Formula; Space group; Theory; Result
CsCl-type iron monosilicide; -; PBE; unit cell volume (2 atoms) 21.00 Å³
rock-salt ScAs; Fm-3m; PBE; unit cell volume (Z = 4) 165.1 Å³
GaCaGeH; P3m1; LDA; "unit cell volume 65.71 Å³; number of atoms in the cell 4; volume per atom 16.43 Å³"
spinel manganese thiochromite; -; PBE; unit cell volume (Z = 8) 1013 Å³
Pt₂Ti₂GeSi; P4̄m2; LDA; "unit cell volume 99.44 Å³; number of formula units Z 1"
Al₃BAs₄; R3m; PBEsol; "unit cell volume (hexagonal axes) 493.3 Å³; number of atoms in the cell 24"
Ti₃HfSi₃Ge; Pm; PBE; "unit cell volume 126.7 Å³; number of atoms in the cell 8"
Ni₄FeGd; P6/mmm; r2SCAN; "unit cell volume 247.7 Å³; number of atoms in the cell 18; volume per atom 13.76 Å³"
Zr₃Mg; Pm3̄m; r2SCAN; unit cell volume (4 atoms) 89.88 Å³
Rh₂Sr₃O₅Cl₂; I4/mmm; r2SCAN; unit cell volume (24 atoms) 384.7 Å³
SnTaSc₂Ba₄O₁₂; I4/mmm; SevenNet-l3i5 (machine-learned potential); unit cell volume (40 atoms) 584.9 Å³
Sr₂LiPO; P4/mmm; PBEsol; unit cell volume (Z = 1) 99.79 Å³
IrVSi; F4̄3m; r2SCAN+rVV10; "unit cell volume 185.3 Å³; number of atoms in the cell 12"
C₁₂H₂₄N₂S₂; P1̄; rVV10; unit cell volume (Z = 1) 349.7 Å³
AlSi3; P63/mmc; r2SCAN; "unit cell volume 343.8 Å³; number of formula units Z 4"
InAlSi₂S₆; P312; PBEsol+D3; "unit cell volume (10 atoms) 199.7 Å³; volume per atom 19.97 Å³"
Ag₂BaTe₂; P3̄m1; mBEEF; "unit cell volume 157.1 Å³; number of atoms in the cell 5; volume per atom 31.41 Å³"
CuKH₃; I4/mcm; r2SCAN; unit cell volume (20 atoms) 233.4 Å³
LaRh3Ge2; P63/mmc; r2SCAN; "unit cell volume 212.2 Å³; number of formula units Z 2"
BaLaZn2In2; P-3m1; PBEsol; "unit cell volume 165.2 Å³; number of formula units Z 1; volume per atom 27.53 Å³"
LaBaSbTe; R3m; HSE06; "unit cell volume (hexagonal axes) 470.4 Å³; number of formula units Z 3"
Pt₂MgLiSb₂; I4̄2d; r2SCAN; unit cell volume (24 atoms) 482.9 Å³
ZnMg₃STe₃; R3m; MACE-MPA-0 (machine-learned potential); "unit cell volume (hexagonal axes, 24 atoms) 730.6 Å³; volume per atom 30.44 Å³"
AlHfNbO6; P42nm; HSE06; "unit cell volume 197.6 Å³; number of formula units Z 2"